Calculated properties

tetragonal Sr4Sb2O [I4mm] | r²SCAN | lowest optical phonon frequency at Γ (imaginary shown as negative): 53.16 cm^-1 | ε_∞ (isotropic average): 7.156 | orientationally averaged refractive index in the long-wavelength limit: 2.675
rhombohedral MgCdSSe [R3m], (0001) biaxial strain, ε = -2.25% | GGA-PBEsol | lowest optical phonon frequency at Γ (imaginary shown as negative): 49.76 cm^-1 | average κ_L at 300 K: 7.168 W/(m K) | lattice contribution to the thermal conductivity normal to the c axis at 300 K: 7.615 W/(m K) | lattice thermal conductivity κ_L along c at 300 K: 6.271 W/(m K) | average lattice thermal conductivity of the isotopically pure crystal at 300 K: 7.341 W/(m K)
trigonal Cs3Br2I [P-3m1] | WC | lowest optical phonon frequency at Γ (imaginary shown as negative): 34.62 cm^-1
tetragonal ZrVAs [I4/mmm] | r²SCAN | lowest optical phonon frequency at Γ (imaginary shown as negative): 118.3 cm^-1
rhombohedral Co2Pd2Ni3 [R3m] | EAM (force field) | lowest optical phonon frequency at Γ (imaginary shown as negative): 49.65 cm^-1
trigonal AlB2P3 [P3m1], ε_[0001] = +1.5%, uniaxial | r²SCAN | lowest optical phonon frequency at Γ (imaginary shown as negative): 127.4 cm^-1
monoclinic POFCl2 [P2_1/c], at 8 GPa | MACE-MPA-0+D3(BJ) (machine-learned potential) | lowest optical phonon frequency at Γ (imaginary shown as negative): 77.28 cm^-1
monoclinic Nb8Ni3Ru [C2/m], (001) biaxial strain, ε = -3% | PET-OMAD-S (machine-learned potential) | lowest optical phonon frequency at Γ (imaginary shown as negative): 23.37 cm^-1
LaNaOTe [P4/nmm], on the lattice of LaNaOSe | GGA-PBEsol | lowest optical phonon frequency at Γ (imaginary shown as negative): 80.29 cm^-1 | ε_∞ (isotropic average): 6.523 | orientationally averaged refractive index in the long-wavelength limit: 2.554 | Δn (n_e − n_o): -0.136
Pd3Ag [Pm-3m], -1.5% biaxial strain in the (001) plane | r²SCAN | lowest optical phonon frequency at Γ (imaginary shown as negative): 135.0 cm^-1
monoclinic HfZr5Ga3N3 [Cm] | PET-OMat-S (machine-learned potential) | lowest optical phonon frequency at Γ (imaginary shown as negative): 58.24 cm^-1
Hf3GeO8 [I-42m] | r²SCAN | lowest optical phonon frequency at Γ (imaginary shown as negative): 89.36 cm^-1